{"formula": "Ba3P4O13", "sg": "P1, no. 1", "xc": "r²SCAN", "m_h* (19° from a) [m_e]": 9.0, "effective hole mass at 19 degrees from the direction perpendicular to the a–c plane [m_e]": 32}
{"formula": "BaSn2", "sg": "P63/mmc, no. 194", "xc": "r2SCAN+SOC", "formation enthalpy [eV/atom]": -0.65}
{"formula": "La4VOSe6", "sg": "P63mc, no. 186", "xc": "r2SCAN and PBEsol+U", "single-crystal elastic constant C11 [GPa]": 112, "single-crystal elastic constant C12 [GPa]": 54.8, "single-crystal elastic constant C13 [GPa]": 44.1, "single-crystal elastic constant C33 [GPa]": 123, "single-crystal elastic constant C44 [GPa]": 34.3}
{"formula": "YAuBi2", "sg": "I4/mmm, no. 139", "xc": "r2SCAN+rVV10", "Fermi-level density of states [per eV per atom]": 0.38}
{"formula": "Hg4CdSeTe4", "sg": "R3m, no. 160", "case": "+1.2% shear, axes [11-20] and [0001]", "xc": "r²SCAN", "lowest q = 0 optical phonon frequency ν_opt (minus sign if imaginary) [cm⁻¹]": 15.12}
{"formula": "Lu3AlO6", "sg": "R-3, no. 148", "case": "600 K", "xc": "r²SCAN", "a-axis phonon thermal conductivity κ_ph [W/m·K]": 5.5, "lattice thermal conductivity along the b axis [W/m·K]": 5.5, "lattice thermal conductivity along [001] [W/m·K]": 4.8}
{"formula": "Y3BiO7", "sg": "P-1, no. 2", "case": "chlorine atom occupying an oxygen lattice site (ClO), 2i Wyckoff site with reduced coordinates (0.07, 0.65, 0.62)", "xc": "r2SCAN with HSE06 band edges", "remark": "further charges may be stable", "ZPL for capture of a valence-band hole (initial charge state -1) [eV]": 1.80, "Franck-Condon shift d_FC for capture of a hole by a center of charge -1 [eV]": 0.72, "⟨ħω⟩ (h⁺ capture, initial q = -1) [meV]": 48, "Huang–Rhys factor (lower bound) for hole capture in the -1 charge state": 14.9, "classical hole capture barrier from the configuration coordinate diagram (initial charge -1) [eV]": 0.41, "PL peak position for radiative hole capture by the -1 charge state [eV]": 1.08}
{"formula": "chalcopyrite CuBS2", "xc": "r²SCAN", "formation enthalpy [eV/atom]": -0.45}
{"formula": "Ti3Co2Au", "sg": "P4/mmm, no. 123", "xc": "r²SCAN", "R at λ = 450 nm [%]": 51, "R at λ = 550 nm [%]": 43, "R at λ = 633 nm [%]": 47, "R at λ = 650 nm [%]": 48}
{"formula": "Al2TiO5", "sg": "Cmc21, no. 36", "case": "(010) facet, O-terminated, with O and Ti beneath, from the bulk band edges", "xc": "r²SCAN", "CBM depth below vacuum [eV]": 4.89}
{"formula": "MgSb", "sg": "Pnma, no. 62", "xc": "r2SCAN+rVV10", "mean atomic volume [Å3/atom]": 27.6}
{"formula": "GeNO2", "sg": "Pm, no. 6", "case": "neutral missing germanium atom (VGe) (site 1 of 2), simulation box of 32 atoms", "xc": "DFT-LDA", "M_tot per cell [Bohr magnetons]": 4, "largest atomic spin magnetic moment [Bohr magnetons]": 0.834}
{"formula": "Ba2Fe2N3", "sg": "Cmce, no. 64", "xc": "r²SCAN", "max. atomic-sphere spin moment m_s [Bohr magnetons]": 2.17, "energy difference E_non-AM − E_AM between the most stable non-altermagnetic and altermagnetic orders [meV per magnetic atom]": -101}
{"formula": "MgZr4O9", "sg": "C2/m", "xc": "r2SCAN shifted to the HSE06 gap", "absorption threshold for vertical transitions at α = 1 μm⁻¹ [eV]": 5.37, "calculated E_onset − E_g [eV]": 0.06, "absorption threshold for vertical transitions at α = 10 μm⁻¹ [eV]": 6.03, "α_dir(589 nm) [per μm]": 0.00, "photovoltaic efficiency limit of a 0.5 μm film from direct optical transitions [%]": 0.0}
{"formula": "TiTa2Co9", "sg": "P4/mmm", "xc": "r²SCAN", "mass density [g/cm^3]": 11.08, "ΔE vs. competing phases [meV atom⁻¹]": 35, "cohesive energy of the solid [eV/atom]": 5.36, "density of states at the Fermi energy [per eV per atom]": 0.68}
{"formula": "Ca2Sn3O8", "sg": "C2/m, no. 12", "xc": "r²SCAN", "shear modulus of elasticity [GPa]": 63, "elastic modulus [GPa]": 162}